Computed values

r2SCAN predicts that tetragonal LaSc2Ga3 (P4/mmm) has a mean Bader basin volume (La) of 23.7 Å³, a mean Bader basin volume (Sc) of 12.4 Å³ and a mean Bader basin volume (Ga) of 26.0 Å³. HSE06 gives orthorhombic KTaV2O8 (Pnma) a calculated least direct gap of 4.32 eV, a calculated band gap with spin-orbit coupling of 4.25 eV and a calculated least direct gap with spin-orbit coupling of 4.31 eV. r2SCAN predicts that rhombohedral Zr4Ni4GaGe2As (R3m) has a shear modulus of 81 GPa and a Young's modulus of 205 GPa. r²SCAN shifted to the HSE06 gap predicts that rhombohedral TlCrS2 (R3m) has a calculated onset above band gap of 1.62 eV, an onset of direct absorption at 10 per μm of 2.27 eV, a direct absorption at 589 nm of 3.0 per μm and an efficiency of an ideal solar cell 0.5 μm thick by direct absorption of 1.5 %. r2SCAN gives monoclinic Ag2Zn3Al2 (C2/m) a shear modulus of 20.3 GPa, a Young's modulus of 56.7 GPa, a Poisson ratio of 0.40, a density of 7.06 g/cm³, a hydrostatic bulk modulus of 88.8 GPa and a universal anisotropy index of 6.2. r2SCAN gives tetragonal CaAgBi2 (P4/nmm) (spin-paired calculation) a density of 8.59 g/cm³, a cohesive energy of 2.81 eV/atom and a states at Fermi level of 0.46 per eV per atom. r2SCAN predicts that tetragonal ScAg3 (I4/mmm) has a root-mean-square Fermi velocity of 6.07 10⁵ m/s, a plasma frequency along a of 5.13 eV, a plasma frequency along b of 5.13 eV and a plasma frequency along c of 3.44 eV. r²SCAN+rVV10 gives tetragonal K5CuO2Se (P4/mmm) a distance to the next valence band of 0.00 eV. r²SCAN+rVV10 predicts that tetragonal Cu2HgSiTe4(001) grown on orthorhombic Sc2S3(001) has a work of separation of 0.48 J/m², a shortest distance across of 2.23 Å and an interface dipole of -0.15 eV. r2SCAN predicts that hexagonal GeSi (P-6m2) has an electron mass (in the ab plane) of 0.34 m_e and an electron mass (along c) of 0.49 m_e. HSE06+SOC predicts that mobile holes (h⁺) in alpha-cristobalite GaPO4 (remark: The holes are so heavy that they may hop rather than move in bands, which the calculation assumes) has a highest power factor over relaxation time (300 K) of 17 ×10¹⁰ W/(m K² s), a highest power factor over relaxation time (600 K) of 18 ×10¹⁰ W/(m K² s) and a highest power factor over relaxation time (900 K) of 16 ×10¹⁰ W/(m K² s). r²SCAN+D3(BJ) predicts that rhombohedral Ge2S3H2 (R-3) (-1.5% (0001) biaxial strain) has an energy relative to the unstrained cell of 0.710 meV/atom and a mean in-plane stress, positive in tension of -0.299 GPa. HSE06 gives CsCu3S2 (P-3m1) a calculated band gap of 2.6 eV. r²SCAN+rVV10 gives cubic PrCd(111) grown on hexagonal SrIn2P2(0001) (remark: this method failed a lab check: work of separation) a work of separation of 2.38 J/m². r2SCAN gives PbAlO(BO3) (Pnma) an isochoric specific heat at 298 K of 0.366 J/(g K). r²SCAN+rVV10 gives orthorhombic GeSb2Te4 (Pbam) a mean electron effective mass of 0.31 electron masses. LDA predicts that tetragonal UPTe (I4/mmm) has a formation energy of -0.7 eV per atom. r2SCAN gives orthorhombic CuBSe2 (Pna21) a powder d of 7.31 pm/V, a largest d with pump and harmonic polarised alike of 15.7 pm/V and a Miller ratio of 0.016 pm/V. SevenNet-0 (machine-learned potential) predicts that Ga2Al2In3P7 (Imm2) has a lowest optical phonon at the zone centre (negative if imaginary) of 51.34 cm⁻¹. HSE06 gives monoclinic InAl3P2SbAs (Cm) (remark: doubtful: it includes the strain energy of another functional's geometry) an energy of mixing from InAl3P2As2 and InAl3P2Sb2 in the Cm structure of 0.464 meV/atom. r²SCAN+rVV10 predicts that orthorhombic SrAg2AlSe4 (I222) has a field gradient Vzz (Al) of 0.55 ×10²¹ V/m², a field gradient's asymmetry (Al) of 0.60, a quadrupole coupling size (Al) of 1.93 MHz, a highest NQR line (Al) of 0.547 MHz, a field gradient Vzz (Se) of -19.3 ×10²¹ V/m² and a field gradient's asymmetry (Se) of 0.80. As measured, Cu2MgSiSe4 (Pmn21) has a density of 4.676 g/cm³ (orthorhombic, single crystal, calculated from X-ray cell). r²SCAN+rVV10 predicts that orthorhombic Cu2MgSiSe4 (Pmn21) has a density of 4.74 g/cm³, an energy above competing phases of 21 meV/atom and a cohesive energy of 3.83 eV/atom. r²SCAN+rVV10 gives tetragonal Cs2OsCl4F2 (I4/mmm) an energy above hull of 5 meV/atom, a cohesive energy of 3.80 eV/atom, a density of 4.31 g/cm³ and a formation energy with spin-orbit coupling of -1.888 eV/atom. GW (G0W0@PBEsol) predicts that monoclinic HfH2Se2 (C2/m) has a calculated band gap of 1.5 eV. r2SCAN gives Mo2IrPt (Pmmm) a mean Bader charge (Mo) of 0.84 e, a mean Bader charge (Ir) of -0.81 e and a mean Bader charge (Pt) of -0.87 e. r2SCAN predicts that cubic ZnIr2S4 (Fd-3m) (at a temperature of 300 K) has a frequency below which heat is carried (50%) of 59 cm-1 and a frequency below which heat is carried (90%) of 101 cm-1. r²SCAN shifted to the HSE06 gap predicts that CuCrZrS4 (Imma) has a calculated onset above band gap of 0.04 eV, an onset of direct absorption at 10 per μm of 1.89 eV, a direct absorption at 589 nm of 14 per μm and an efficiency of an ideal solar cell 0.5 μm thick by direct absorption of 27.6 %. r²SCAN+U predicts that a (10-10)-oriented surface of hexagonal K2MnF6 (a half-occupied layer of K termination above F) has a moment within spheres of topmost atoms (Mn) of 2.48 μB. r2SCAN gives cubic YScZn2 (Fm-3m) a mean Bader basin volume (Y) of 16.6 Å³, a mean Bader basin volume (Sc) of 13.2 Å³ and a mean Bader basin volume (Zn) of 26.2 Å³. r²SCAN+rVV10 gives Ag2BiTe3 (Cmcm) a permittivity at 633 nm (ε1) of -0.37 and a permittivity at 633 nm (ε2) of 17. r2SCAN gives tetragonal PtCrSnO6 (P42nm) an effective density of valence states at 300 K of 2.3e+20 per cm³, a distance to the next valence band of its spin of 0.00 eV and a distance to the valence top of the other spin of 0.32 eV. HSE06+SOC predicts that MgxZn1−xO (x = 0.25)/ZnO (substrate: GaN(10−10)) has an electron barrier from the first layer into the second of -0.318 eV, a calculated first layer's gap of 3.029 eV and a calculated second layer's gap of 2.475 eV.